Computed values

Q: What does r2SCAN give for tetragonal Zr<sub>2</sub>YSi<sub>2</sub> in P4/mbm, #127?
A: The energy above hull is 120 meV/atom, the cohesive energy is 5.74 eV/atom, the states at Fermi level is 0.86 per eV per atom, the unenhanced Sommerfeld coefficient is 10.10 mJ/(mol K²) and the density is 5.44 g/cm³.

Task: estimate the r2SCAN result for orthorhombic Zn<sub>5</sub>Au<sub>2</sub>Ca in Immm, #71.
Answer: energy above hull 56 meV/atom, cohesive energy 2.37 eV/atom, states at Fermi level 0.36 per eV per atom, unenhanced Sommerfeld coefficient 6.80 mJ/(mol K²), density 8.75 g/cm³ and formation energy with spin-orbit coupling -0.348 eV/atom

Q: What does r2SCAN give for tetragonal SnIn<sub>2</sub>AuBa in I4mm, #107?
A: The energy above hull is 0.0 meV/atom, the cohesive energy is 3.33 eV/atom, the states at Fermi level is 0.33 per eV per atom, the unenhanced Sommerfeld coefficient is 3.85 mJ/(mol K²), the density is 8.06 g/cm³ and the formation energy with spin-orbit coupling is -0.639 eV/atom.

Task: estimate the r2SCAN result for Sc2GeAs in Cmcm.
Answer: energy above hull 12 meV/atom, cohesive energy 4.93 eV/atom, states at Fermi level 0.32 per eV per atom, unenhanced Sommerfeld coefficient 3.04 mJ/(mol K²) and density 4.95 g/cm³

Task: estimate the r2SCAN result for NiRh2Ir8 in C2/m.
Answer: energy above hull 20 meV/atom, cohesive energy 6.59 eV/atom, states at Fermi level 0.99 per eV per atom, unenhanced Sommerfeld coefficient 25.6 mJ/(mol K²), density 19.67 g/cm³ and formation energy with spin-orbit coupling -0.010 eV/atom

Q: What does r2SCAN give for hexagonal AlMgLa in P6<sub>3</sub>mc, #186?
A: The energy above hull is 48 meV/atom, the cohesive energy is 3.38 eV/atom, the states at Fermi level is 0.19 per eV per atom, the unenhanced Sommerfeld coefficient is 1.35 mJ/(mol K²) and the density is 3.87 g/cm³.

Q: What does r2SCAN give for orthorhombic In<sub>2</sub>ZnCa<sub>2</sub> in Amm2, #38?
A: The energy above hull is 68 meV/atom, the cohesive energy is 2.54 eV/atom, the states at Fermi level is 0.53 per eV per atom, the unenhanced Sommerfeld coefficient is 6.25 mJ/(mol K²) and the density is 4.83 g/cm³.

Q: What does r2SCAN+rVV10 give for monoclinic HfPu<sub>2</sub>Tl<sub>3</sub>Se<sub>6</sub> in C2/m, #12?
A: The energy above hull is 31 meV/atom, the cohesive energy is 4.41 eV/atom, the states at Fermi level is 0.59 per eV per atom, the unenhanced Sommerfeld coefficient is 16.6 mJ/(mol K²), the density is 8.56 g/cm³ and the formation energy with spin-orbit coupling is -1.237 eV/atom.